DFT results

PET-MAD-S 1.6 (machine-learned potential) run on PbMg2ZnSe4 [Pm], on the lattice of PbCd2ZnSe4 finished: lowest optical-branch frequency at the BZ center (negative for an imaginary mode) = 33.89 1/cm
PET-OMat-S (machine-learned potential) run on V3Mo3Ni2 [R32] finished: lowest optical-branch frequency at the BZ center (negative for an imaginary mode) = 134.3 1/cm
r2SCAN run on ZnAl2Se4 [#111] finished: lowest optical-branch frequency at the BZ center (negative for an imaginary mode) = 87.41 1/cm, relative permittivity ε_r (electronic contribution, averaged over directions) = 5.690, n_avg (long-wavelength limit, mean over directions) = 2.385, n_e − n_o = 0.003
HSE12s run on LaY2In [#123] finished: lowest optical-branch frequency at the BZ center (negative for an imaginary mode) = 79.22 1/cm
r2SCAN run on YNbS4 [I41/a] finished: lowest optical-branch frequency at the BZ center (negative for an imaginary mode) = 64.85 1/cm
PET-MAD-S 1.6 (machine-learned potential) run on TlPbGaCl6 [#143] finished: lowest optical-branch frequency at the BZ center (negative for an imaginary mode) = 20.30 1/cm
HSE06 run on SrCuSi [#194] finished: lowest optical-branch frequency at the BZ center (negative for an imaginary mode) = 82.59 1/cm
r2SCAN run on Hf4Au4InGa3 [#215], at 1 GPa finished: lowest optical-branch frequency at the BZ center (negative for an imaginary mode) = 83.29 1/cm
LDA run on TlNa2AgO2 [I4/mmm] finished: lowest optical-branch frequency at the BZ center (negative for an imaginary mode) = -40.13 1/cm
HSE06 run on TiMnCoSn [#216] finished: lowest optical-branch frequency at the BZ center (negative for an imaginary mode) = 235.2 1/cm
HSE06 run on Li2CdI4 [#111] finished: lowest optical-branch frequency at the BZ center (negative for an imaginary mode) = 40.21 1/cm
r2SCAN run on Be2Zn2TeSe3 [Pm], +1% biaxial strain in the (100) plane finished: lowest optical-branch frequency at the BZ center (negative for an imaginary mode) = 56.19 1/cm, relative permittivity ε_r (electronic contribution, averaged over directions) = 6.328, n_avg (long-wavelength limit, mean over directions) = 2.515
r2SCAN run on CsHS [#11], -1% biaxial strain in the (010) plane finished: lowest optical-branch frequency at the BZ center (negative for an imaginary mode) = 20.86 1/cm, relative permittivity ε_r (electronic contribution, averaged over directions) = 2.708, n_avg (long-wavelength limit, mean over directions) = 1.646
r2SCAN+rVV10 run on Sn2Ge3SeTe4 [#160] finished: lowest optical-branch frequency at the BZ center (negative for an imaginary mode) = 34.05 1/cm
MACE-MPA-0 (machine-learned potential) run on Mg2Hg3STe4 [R3m] finished: lowest optical-branch frequency at the BZ center (negative for an imaginary mode) = 16.69 1/cm
PBEsol run on MgSe [#11], at 1.5 GPa finished: lowest optical-branch frequency at the BZ center (negative for an imaginary mode) = 48.18 1/cm
PET-MAD-S 1.6 (machine-learned potential) run on AgCu2AsTe4 [#121] finished: lowest optical-branch frequency at the BZ center (negative for an imaginary mode) = 40.07 1/cm, lattice thermal conductivity at 300 K, averaged over x, y and z = 3.106 W m-1 K-1, lattice thermal conductivity perpendicular to the c axis at 300 K = 3.382 W m-1 K-1, c-axis phonon thermal conductivity κ_ph at T = 300 K = 2.554 W m-1 K-1, average lattice thermal conductivity of the isotopically pure crystal at 300 K = 3.131 W m-1 K-1
r2SCAN run on SnGe [#12], at 4 GPa finished: lowest optical-branch frequency at the BZ center (negative for an imaginary mode) = 39.84 1/cm
HISS+SOC run on Rb2PbCl6 [P-3m1], on the lattice of Cs2PbCl6 finished: lowest optical-branch frequency at the BZ center (negative for an imaginary mode) = -25.40 1/cm
r2SCAN run on In4NAs2Bi [#82] finished: lowest optical-branch frequency at the BZ center (negative for an imaginary mode) = 44.44 1/cm
PBEsol run on AlAsO4 [#216] finished: lowest optical-branch frequency at the BZ center (negative for an imaginary mode) = -122.2 1/cm
MACE-MPA-0 (machine-learned potential) run on Ag3CuCl4 [#121], +3.6% biaxial strain in the (100) plane finished: lowest optical-branch frequency at the BZ center (negative for an imaginary mode) = 29.43 1/cm
PBEsol run on KLuO2 [#194], +2.25% shear strain between [1-100] and [11-20] finished: lowest optical-branch frequency at the BZ center (negative for an imaginary mode) = 41.16 1/cm
PET-OMat-S+D3(BJ) (machine-learned potential) run on H5NCl2 [#44] finished: lowest optical-branch frequency at the BZ center (negative for an imaginary mode) = 77.03 1/cm